CoNi$_{3}$Pt$_{2}$(001) slab in P2/m, monoclinic, slab: large; r2SCAN; meta-GGA (r2SCAN) adsorption energy for *O: 1.01 eV
Ti$_{3}$Ge(110) slab in I$\bar{4}$, tetragonal; r2SCAN; meta-GGA (r2SCAN) adsorption energy for *O: -3.353 eV